Calculated properties

At the PBEsol, harmonic level, TiSb2 (I4/mcm) (element: Sb) shows a lowest zone-centre optic phonon wavenumber calculated with PBEsol (negative when imaginary) of 88 cm^-1, a PBEsol maximum zone-center phonon frequency without the nonanalytic term of 288 cm^-1, a min ωph(q) over cell-doubling q (PBEsol, < 0 if imaginary) of 74 cm^-1, a most negative phonon frequency (PBEsol, 0 if no imaginary modes) of 0 cm^-1, a highest phonon frequency calculated with PBEsol of 288 cm^-1 and a ⟨ωph⟩ from PBEsol of 158 cm^-1.